Simulation summary

[a learned potential] TcIr3PtBe3 [P4mm], pair: Ir Pt: cost of the cheapest exchange of two atoms by a learned potential, in cells that it relaxed and DFT didn't = -0.12 eV, height of the lowest other order in the smallest cells, or in any if it lies clearly below the crystal, by a learned potential, in cells that it relaxed and DFT didn't = -5 meV per atom